compound; symmetry; case; method; result
CuLaP; P-6m2; -; DFT-r2SCAN; "plasma energy 3.25 eV; square root of the mean-square Fermi velocity 3.40 ×10⁵ m/s; product of resistivity and mean free path 18.7 ×10⁻¹⁶ Ω m²; ωp,min 2.90 eV; ħω_p (max) 3.42 eV; product of resistivity and electron mean free path along the most favourable axis 16.8 ×10⁻¹⁶ Ω m²"
La2Ni3 on a Ge(110) substrate; -; -; DFT-r2SCAN; specific interfacial energy -1.67 J m⁻²
Hf6As2S; C2/m; -; DFT-r2SCAN; average interband ε₂ between 800 and 2500 nm 34
P-3m1 Cs2PtC2(10-10) on Pnma LaScO3(100); -; -; r²SCAN+rVV10 with HSE06 band edges; "valence-band offset (film minus the substrate) 3.79 eV; conduction-band offset (film minus the substrate) -0.53 eV"
CaSr2Se3; P-3m1; n-type carriers; HSE06 with spin–orbit coupling; "thermoelectric power (TEP) at 900 K with doping of 1e+18 per cubic centimetre -630 μV/K; thermoelectric power (TEP) at 900 K with doping of 1e+19 per cubic centimetre -432 μV/K; thermoelectric power (TEP) at 900 K with doping of 1e+20 per cubic centimetre -239 μV/K; thermoelectric power (TEP) at 900 K with doping of 1e+21 per cubic centimetre -82 μV/K"
Pt8Ag; I4/mmm; -; DFT-r2SCAN; formation energy 0.02 eV per atom
C28H18Br4CuF2N2O2; C2; -; r²SCAN+rVV10; "abs(CQ) for Cu 42.7 MHz; highest pure quadrupole resonance frequency of copper 23.6 MHz; principal EFG component Vzz at the O site 12.1 ×10²¹ V/m²; O-site field-gradient asymmetry parameter 0.60; abs(CQ) for O 7.50 MHz; highest pure quadrupole resonance frequency of oxygen 2.12 MHz"
HgMgGe2P4; I-4; -; r²SCAN+rVV10; B0 76 GPa
Bi2OS2; Ibam; -; r²SCAN+rVV10; "band gap pressure coefficient -99.5 meV/GPa; computed dE_g/d ln V 4.99 eV; computed change in the smallest direct energy gap per unit volumetric strain 0.21 eV; bulk modulus B 50.1 GPa"
TlGeVI6; P312; -; r²SCAN+U+rVV10; effective mass of electrons 4.30 m₀
BaMg2P2O8; P-3; -; r²SCAN0; average volume per atom 15.1 Å³/atom
Rb5Sb2Br2; Cmce; -; r²SCAN+rVV10; "abs(CQ) for Br 4.24 MHz; highest pure quadrupole resonance frequency of bromine 2.20 MHz"
Y5Sn3 on a CdZnTe2(001) substrate; -; -; DFT-r2SCAN; specific interfacial energy -0.68 J m⁻²
Be2SnGeP4; I-4; -; r²SCAN+rVV10; computed VBM–CBM gap 1.12 eV
SrSi7P10; P1; P vacancy (V_P), Wyck. 1a, frac. coords. 0.55 0.16 0.91, most defect-favoring growth limit; r²SCAN with HSE06 band edges; defect formation enthalpy with the Fermi energy at midgap 1.19 eV
Zn2BaSi2O7; Cmcm; Ni replacing Zn (Ni_Zn), at the allowed chemical potentials that minimize its formation energy; r²SCAN with HSE06 band edges; defect formation enthalpy with the Fermi energy at midgap 0.56 eV